Computed values

Q: What does r2SCAN meta-GGA give for monoclinic AlRhZrO5 (Cc)?
A: The average volume per atom is 10 Å^3/atom.